At the r2SCAN level, Ca2Ga4Pt3Zn [P-4m2, no. 115] shows a shear modulus of 24.2 GPa, a modulus of elasticity of 67.2 GPa, a Poisson's ratio σ of 0.39, a ρ of 8.95 g cm⁻³, a bulk modulus −V(∂P/∂V) of 98.3 GPa and an elastic anisotropy (universal index) of 0.22. At the r2SCAN level, Rh4Sc2ZnZr [R-3m, no. 166] shows a shear modulus of 61.5 GPa, a modulus of elasticity of 164 GPa, a Poisson's ratio σ of 0.33, a ρ of 8.56 g cm⁻³, a bulk modulus −V(∂P/∂V) of 165 GPa and an elastic anisotropy (universal index) of 0.02. At the r2SCAN level, CoPdRh2Sc4 [R-3m, no. 166] shows a shear modulus of 55.8 GPa, a modulus of elasticity of 146 GPa, a Poisson's ratio σ of 0.31, a ρ of 6.84 g cm⁻³, a bulk modulus −V(∂P/∂V) of 127 GPa and an elastic anisotropy (universal index) of 0.00. According to r2SCAN, alpha-sodium vanadium trioxide [C2/c, no. 15] has a shear modulus of 21 GPa and a modulus of elasticity of 52 GPa. At the r2SCAN+rVV10 level, Li4Ir3F [P63/mmc] shows a shear modulus of 69 GPa and a modulus of elasticity of 178 GPa. According to r2SCAN, CaCu2O2 [Pnma, no. 62] has a shear modulus of 26 GPa and a modulus of elasticity of 71 GPa.